First-principles data

formula; symmetry; method; result
triclinic K4SnSb2F14; P-1, No. 2; r2SCAN meta-GGA; "elastic constant (C11) 52.7 GPa; elastic constant (C12) 19.0 GPa; elastic constant (C13) 19.6 GPa; elastic constant (C22) 45.8 GPa; elastic constant (C23) 17.5 GPa; elastic constant (C33) 42.7 GPa"
triclinic cobalt(II) pyrophosphate (Co2P2O7); P-1, No. 2; r²SCAN+U; "elastic constant (C24) -2.9 GPa; elastic constant (C25) 14.3 GPa; elastic constant (C26) 23.8 GPa; elastic constant (C34) 21.7 GPa; elastic constant (C35) 18.9 GPa; elastic constant (C36) 10.2 GPa"
BaZnGe3; I4mm; r2SCAN meta-GGA; "elastic constant (C11) 87.5 GPa; elastic constant (C12) 64.0 GPa; elastic constant (C13) 28.4 GPa; elastic constant (C33) 105 GPa; elastic constant (C44) 39.6 GPa; elastic constant (C66) 24.6 GPa"
ScZr2TiBi2; I4mm; r2SCAN meta-GGA; "elastic constant (C11) 85.1 GPa; elastic constant (C12) 60.8 GPa; elastic constant (C13) 56.7 GPa; elastic constant (C33) 150 GPa; elastic constant (C44) 19.2 GPa; elastic constant (C66) 54.9 GPa"
monoclinic EuMoO4F; P2_1/c, No. 14; r2SCAN meta-GGA; "elastic constant (C44) 29.8 GPa; elastic constant (C55) 37.8 GPa; elastic constant (C66) 34.5 GPa; elastic constant (C15) -4.2 GPa; elastic constant (C25) 1.9 GPa; elastic constant (C35) -12.6 GPa"
C24H26Co; P-1; r²SCAN+rVV10; "elastic constant (C44) 4.4 GPa; elastic constant (C55) 4.4 GPa; elastic constant (C66) 7.3 GPa; elastic constant (C14) 0.0 GPa; elastic constant (C15) -0.9 GPa; elastic constant (C16) 3.6 GPa"
SrCo3O6; C2/m; r²SCAN+U; "elastic constant (C11) 301 GPa; elastic constant (C12) 86.8 GPa; elastic constant (C13) 48.5 GPa; elastic constant (C22) 297 GPa; elastic constant (C23) 51.8 GPa; elastic constant (C33) 182 GPa"
tetragonal Rh2TaSi; I4/mmm, No. 139; r2SCAN meta-GGA; "elastic constant (C11) 293 GPa; elastic constant (C12) 277 GPa; elastic constant (C13) 197 GPa; elastic constant (C33) 389 GPa; elastic constant (C44) 72.9 GPa; elastic constant (C66) 134 GPa"
monoclinic CuGaMo2O8; C2/c, No. 15; r2SCAN meta-GGA; elastic constant (C46) -3.4 GPa
orthorhombic YRuSn2; Cmcm, No. 63; r2SCAN meta-GGA; "elastic constant (C44) 55.7 GPa; elastic constant (C55) 85.7 GPa; elastic constant (C66) 44.4 GPa"
monoclinic La2InRhO6; P2_1/c, No. 14; r2SCAN meta-GGA; "elastic constant (C44) 68.3 GPa; elastic constant (C55) 49.4 GPa; elastic constant (C66) 81.0 GPa; elastic constant (C15) -5.2 GPa; elastic constant (C25) -4.2 GPa; elastic constant (C35) 8.1 GPa"
BaPd(SO4)2; C2/m; r2SCAN meta-GGA; "elastic constant (C11) 21.9 GPa; elastic constant (C12) 17.9 GPa; elastic constant (C13) 18.8 GPa; elastic constant (C22) 158 GPa; elastic constant (C23) 39.6 GPa; elastic constant (C33) 51.0 GPa"
tetragonal Y2MnGa8; P4/mmm, No. 123; r2SCAN meta-GGA; "elastic constant (C11) 141 GPa; elastic constant (C12) 18.9 GPa; elastic constant (C13) 50.7 GPa; elastic constant (C33) 142 GPa; elastic constant (C44) 48.1 GPa; elastic constant (C66) 42.4 GPa"
orthorhombic MgZn2CrN4; Pmn2_1, No. 31; r2SCAN meta-GGA; "elastic constant (C11) 242 GPa; elastic constant (C12) 124 GPa; elastic constant (C13) 107 GPa; elastic constant (C22) 245 GPa; elastic constant (C23) 101 GPa; elastic constant (C33) 267 GPa"
tetragonal Sr2Rh4GaGe3; P-4m2, No. 115; r2SCAN meta-GGA; "elastic constant (C11) 170 GPa; elastic constant (C12) 84.2 GPa; elastic constant (C13) 96.2 GPa; elastic constant (C33) 150 GPa; elastic constant (C44) 48.9 GPa; elastic constant (C66) 49.6 GPa"
CsSbClF3; I-42m; r2SCAN meta-GGA; "elastic constant (C11) 32.3 GPa; elastic constant (C12) 5.3 GPa; elastic constant (C13) 11.1 GPa; elastic constant (C33) 21.6 GPa; elastic constant (C44) 7.3 GPa; elastic constant (C66) 6.3 GPa"